First-principles data

stannite-type Cu2HgSiTe4 | DFT (r2SCAN) | formation energy -0.15 eV per atom
NbZn7 (space group Fm-3m) | DFT (r2SCAN) | wavelength (dip in reflectance) 570 nm | reflectance (dip in reflectance) 44 %
FePd(100) on BAs(110) | r2SCAN+rVV10 with HSE06 band edges (remark: this method failed a lab check: a barrier's change between two metals on one substrate) | electron barrier 1.19 eV | hole barrier 0.57 eV
Hf3Mn2Ag (space group P4/mmm, No. 123), at 5 GPa | r2SCAN+rVV10 | volume 16.3 Å³ per atom